Calculated properties

We ran HSE06 with spin–orbit coupling on electrons as charge carriers in Sn$_2$Hg$_3$Ag$_4$Se$_9$ (space group P1) and found that its maximum power factor divided by relaxation time at 300 K is 1.5 ×10¹⁰ W/(m K² s), its maximum power factor divided by relaxation time at 600 K is 4.3 ×10¹⁰ W/(m K² s) and its maximum power factor divided by relaxation time at 900 K is 7.6 ×10¹⁰ W/(m K² s).
When electrons as charge carriers in Zn$_2$SrSb$_2$ (space group P$\bar{3}$m1) is calculated with HSE06 with spin–orbit coupling, the maximum power factor divided by relaxation time at 300 K with a Seebeck coefficient magnitude of at least 100 μV/K is 6.5 ×10¹⁰ W/(m K² s), the maximum power factor divided by relaxation time at 600 K with a Seebeck coefficient magnitude of at least 100 μV/K is 14 ×10¹⁰ W/(m K² s) and the maximum power factor divided by relaxation time at 900 K with a Seebeck coefficient magnitude of at least 100 μV/K is 48 ×10¹⁰ W/(m K² s).
When holes in BiSb$_3$Te$_3$S$_3$ (space group Cm) is calculated with r²SCAN with spin–orbit coupling (remark: The undoped crystal's own electrons and holes change the coefficient by 10 μV/K or more up to 10¹⁸ per cm³ at 300 K, up to 10¹⁹ at 600 K and up to 10¹⁹ at 900 K, and the second set's often at heavier doping and lower temperature too. Those values, of which some even have their sign reversed, hang on the gap, and on giving electrons and holes the same relaxation time. r2SCAN usually makes a gap too narrow. HSE06 gives these bands a gap of 0.27 eV), the maximum power factor divided by relaxation time at 300 K is 10 ×10¹⁰ W/(m K² s), the maximum power factor divided by relaxation time at 600 K is 23 ×10¹⁰ W/(m K² s) and the maximum power factor divided by relaxation time at 900 K is 32 ×10¹⁰ W/(m K² s).
We ran r²SCAN with spin–orbit coupling on electrons in Sc2S3 (space group C2/m) and found that its maximum power factor divided by relaxation time at 300 K is 12 ×10¹⁰ W/(m K² s), its maximum power factor divided by relaxation time at 600 K is 31 ×10¹⁰ W/(m K² s) and its maximum power factor divided by relaxation time at 900 K is 48 ×10¹⁰ W/(m K² s).
When holes in Sc$_2$Se$_2$S (space group C2/m) is calculated with r²SCAN with spin–orbit coupling (remark: The undoped crystal's own electrons and holes change the coefficient by 10 μV/K or more up to 10¹⁸ per cm³ at 900 K, and the second set's often at heavier doping and lower temperature too. Those values hang on the gap, and on giving electrons and holes the same relaxation time. r2SCAN usually makes a gap too narrow. HSE06 gives these bands a gap of 1.41 eV), the maximum power factor divided by relaxation time at 600 K with a Seebeck coefficient magnitude of at least 100 μV/K is 14 ×10¹⁰ W/(m K² s) and the maximum power factor divided by relaxation time at 900 K with a Seebeck coefficient magnitude of at least 100 μV/K is 28 ×10¹⁰ W/(m K² s).
We ran HSE06 with spin–orbit coupling on holes in Sr$_2$Sb$_2$O$_2$Se$_3$ (space group C2/m) and found that its maximum power factor divided by relaxation time at 300 K is 7.2 ×10¹⁰ W/(m K² s), its maximum power factor divided by relaxation time at 600 K is 24 ×10¹⁰ W/(m K² s) and its maximum power factor divided by relaxation time at 900 K is 45 ×10¹⁰ W/(m K² s).
When electrons as charge carriers in indium(III) selenide (In$_2$Se$_3$) (space group Imm2) is calculated with HSE06 with spin–orbit coupling, the maximum power factor divided by relaxation time at 300 K is 1.5 ×10¹⁰ W/(m K² s), the maximum power factor divided by relaxation time at 600 K is 4.1 ×10¹⁰ W/(m K² s) and the maximum power factor divided by relaxation time at 900 K is 7.4 ×10¹⁰ W/(m K² s).
We ran r²SCAN with spin–orbit coupling on electrons in BaCuSF (space group P4/nmm) and found that its maximum power factor divided by relaxation time at 300 K is 3.9 ×10¹⁰ W/(m K² s), its maximum power factor divided by relaxation time at 600 K is 10 ×10¹⁰ W/(m K² s) and its maximum power factor divided by relaxation time at 900 K is 20 ×10¹⁰ W/(m K² s).
We ran r²SCAN with spin–orbit coupling on holes in MgSb2Se4 (space group C2/m) (remark: The undoped crystal's own electrons and holes change the coefficient by 10 μV/K or more up to 10¹⁸ per cm³ at 900 K, and the second set's often at heavier doping and lower temperature too. Those values hang on the gap, and on giving electrons and holes the same relaxation time. r2SCAN usually makes a gap too narrow. HSE06 gives these bands a gap of 1.21 eV) and found that its maximum power factor divided by relaxation time at 300 K with a Seebeck coefficient magnitude of at least 100 μV/K is 5.0 ×10¹⁰ W/(m K² s) and its maximum power factor divided by relaxation time at 600 K with a Seebeck coefficient magnitude of at least 100 μV/K is 16 ×10¹⁰ W/(m K² s).
When electrons in monoclinic InSe (space group C2/m) is calculated with r²SCAN with spin–orbit coupling, the maximum power factor divided by relaxation time at 300 K with a Seebeck coefficient magnitude of at least 100 μV/K is 8.2 ×10¹⁰ W/(m K² s) and the maximum power factor divided by relaxation time at 600 K with a Seebeck coefficient magnitude of at least 100 μV/K is 62 ×10¹⁰ W/(m K² s).
When holes in Al$_7$BN$_8$ (space group Cm) is calculated with r²SCAN with spin–orbit coupling, the maximum power factor divided by relaxation time at 300 K is 11 ×10¹⁰ W/(m K² s), the maximum power factor divided by relaxation time at 600 K is 35 ×10¹⁰ W/(m K² s) and the maximum power factor divided by relaxation time at 900 K is 55 ×10¹⁰ W/(m K² s).
When electrons as charge carriers in CZTS (Cu$_2$ZnSnS$_4$) (space group Pmn2$_1$) is calculated with r²SCAN with spin–orbit coupling (remark: The undoped crystal's own electrons and holes change the coefficient by 10 μV/K or more up to 10¹⁸ per cm³ at 600 K and up to 10¹⁹ at 900 K, and the second set's often at heavier doping and lower temperature too. Those values hang on the gap, and on giving electrons and holes the same relaxation time. r2SCAN usually makes a gap too narrow. HSE06 gives these bands a gap of 1.22 eV), the maximum power factor divided by relaxation time at 600 K with a Seebeck coefficient magnitude of at least 100 μV/K is 3.7 ×10¹⁰ W/(m K² s) and the maximum power factor divided by relaxation time at 900 K with a Seebeck coefficient magnitude of at least 100 μV/K is 15 ×10¹⁰ W/(m K² s).
When electrons as charge carriers in Cd$_2$MgS$_3$ (space group Imm2) is calculated with HSE06 with spin–orbit coupling, the maximum power factor divided by relaxation time at 300 K is 1.9 ×10¹⁰ W/(m K² s), the maximum power factor divided by relaxation time at 600 K is 5.2 ×10¹⁰ W/(m K² s) and the maximum power factor divided by relaxation time at 900 K is 9.3 ×10¹⁰ W/(m K² s).
When electrons in AgBiCr4O14 (space group I4) is calculated with HSE06 with spin–orbit coupling (remark: The electrons are so heavy that they may hop rather than move in bands, which the calculation assumes), the maximum power factor divided by relaxation time at 300 K is 5.1 ×10¹⁰ W/(m K² s), the maximum power factor divided by relaxation time at 600 K is 6.0 ×10¹⁰ W/(m K² s) and the maximum power factor divided by relaxation time at 900 K is 6.6 ×10¹⁰ W/(m K² s).
When electrons in Zn4SeS3 (space group R3m) is calculated with r²SCAN with spin–orbit coupling, the maximum power factor divided by relaxation time at 300 K is 1.7 ×10¹⁰ W/(m K² s), the maximum power factor divided by relaxation time at 600 K is 4.7 ×10¹⁰ W/(m K² s) and the maximum power factor divided by relaxation time at 900 K is 8.4 ×10¹⁰ W/(m K² s).
When holes in CuCeCsS$_3$ (space group Cmcm) is calculated with HSE06 with spin–orbit coupling, the maximum power factor divided by relaxation time at 300 K with a Seebeck coefficient magnitude of at least 100 μV/K is 5.9 ×10¹⁰ W/(m K² s).
We ran r²SCAN with spin–orbit coupling on p-type transport in Cs₃ZnCl₅ (space group I4/mcm) (remark: The holes are so heavy that they may hop rather than move in bands, which the calculation assumes) and found that its maximum power factor divided by relaxation time at 300 K is 14 ×10¹⁰ W/(m K² s), its maximum power factor divided by relaxation time at 600 K is 15 ×10¹⁰ W/(m K² s) and its maximum power factor divided by relaxation time at 900 K is 13 ×10¹⁰ W/(m K² s).
We ran r²SCAN with spin–orbit coupling on electrons in MgCdZn2Te4 (space group I-42m) and found that its maximum power factor divided by relaxation time at 300 K is 3.4 ×10¹⁰ W/(m K² s), its maximum power factor divided by relaxation time at 600 K is 13 ×10¹⁰ W/(m K² s) and its maximum power factor divided by relaxation time at 900 K is 28 ×10¹⁰ W/(m K² s).
We ran HSE06 with spin–orbit coupling on electrons in C11H9CuIN3O (space group P-1) and found that its maximum power factor divided by relaxation time at 300 K is 4.8 ×10¹⁰ W/(m K² s), its maximum power factor divided by relaxation time at 600 K is 5.2 ×10¹⁰ W/(m K² s) and its maximum power factor divided by relaxation time at 900 K is 4.8 ×10¹⁰ W/(m K² s).
We ran r²SCAN with spin–orbit coupling on holes in La$_2$SiO$_4$CN$_2$ (space group P$\bar{1}$) and found that its maximum power factor divided by relaxation time at 300 K is 12 ×10¹⁰ W/(m K² s), its maximum power factor divided by relaxation time at 600 K is 22 ×10¹⁰ W/(m K² s) and its maximum power factor divided by relaxation time at 900 K is 30 ×10¹⁰ W/(m K² s).
When holes in cubic double perovskite strontium zinc tungstate is calculated with HSE06 with spin–orbit coupling, the maximum power factor divided by relaxation time at 300 K is 53 ×10¹⁰ W/(m K² s), the maximum power factor divided by relaxation time at 600 K is 110 ×10¹⁰ W/(m K² s) and the maximum power factor divided by relaxation time at 900 K is 130 ×10¹⁰ W/(m K² s).
We ran HSE06 with spin–orbit coupling on holes in W$_2$UNa$_2$O$_{10}$ (space group P$\bar{1}$) (remark: The holes are so heavy that they may hop rather than move in bands, which the calculation assumes) and found that its maximum power factor divided by relaxation time at 300 K is 4.8 ×10¹⁰ W/(m K² s), its maximum power factor divided by relaxation time at 600 K is 5.4 ×10¹⁰ W/(m K² s) and its maximum power factor divided by relaxation time at 900 K is 5.4 ×10¹⁰ W/(m K² s).
We ran HSE06 with spin–orbit coupling on electrons in α-SnS (space group Pnma) and found that its maximum power factor divided by relaxation time at 300 K with a Seebeck coefficient magnitude of at least 100 μV/K is 4.4 ×10¹⁰ W/(m K² s) and its maximum power factor divided by relaxation time at 600 K with a Seebeck coefficient magnitude of at least 100 μV/K is 34 ×10¹⁰ W/(m K² s).
When holes in GaSc$_3$O$_6$ (space group R$\bar{3}$) is calculated with r²SCAN with spin–orbit coupling, the maximum power factor divided by relaxation time at 300 K is 16 ×10¹⁰ W/(m K² s), the maximum power factor divided by relaxation time at 600 K is 25 ×10¹⁰ W/(m K² s) and the maximum power factor divided by relaxation time at 900 K is 28 ×10¹⁰ W/(m K² s).
When holes in TaInSr$_2$O$_6$ (space group C2/m) is calculated with r²SCAN with spin–orbit coupling, the maximum power factor divided by relaxation time at 300 K is 28 ×10¹⁰ W/(m K² s), the maximum power factor divided by relaxation time at 600 K is 37 ×10¹⁰ W/(m K² s) and the maximum power factor divided by relaxation time at 900 K is 41 ×10¹⁰ W/(m K² s).
We ran HSE06 with spin–orbit coupling on holes in Ta$_2$MgN$_4$ (space group Cmcm) and found that its maximum power factor divided by relaxation time at 300 K with a Seebeck coefficient magnitude of at least 100 μV/K is 2.5 ×10¹⁰ W/(m K² s).
We ran r²SCAN with spin–orbit coupling on electrons in CaLaNS (space group R3m) and found that its maximum power factor divided by relaxation time at 300 K is 15 ×10¹⁰ W/(m K² s), its maximum power factor divided by relaxation time at 600 K is 40 ×10¹⁰ W/(m K² s) and its maximum power factor divided by relaxation time at 900 K is 69 ×10¹⁰ W/(m K² s).
We ran r²SCAN with spin–orbit coupling on electrons as charge carriers in Sn$_3$TiO$_8$ (space group Immm) and found that its maximum power factor divided by relaxation time at 300 K is 8.8 ×10¹⁰ W/(m K² s), its maximum power factor divided by relaxation time at 600 K is 21 ×10¹⁰ W/(m K² s) and its maximum power factor divided by relaxation time at 900 K is 28 ×10¹⁰ W/(m K² s).
When holes in Ca$_2$BaAs$_2$ (space group P$\bar{3}$m1) is calculated with HSE06 with spin–orbit coupling, the maximum power factor divided by relaxation time at 300 K is 12 ×10¹⁰ W/(m K² s), the maximum power factor divided by relaxation time at 600 K is 24 ×10¹⁰ W/(m K² s) and the maximum power factor divided by relaxation time at 900 K is 28 ×10¹⁰ W/(m K² s).
When electrons in Cd4Al6O12S (space group I-43m) is calculated with HSE06 with spin–orbit coupling, the maximum power factor divided by relaxation time at 300 K is 2.6 ×10¹⁰ W/(m K² s), the maximum power factor divided by relaxation time at 600 K is 7.2 ×10¹⁰ W/(m K² s) and the maximum power factor divided by relaxation time at 900 K is 13 ×10¹⁰ W/(m K² s).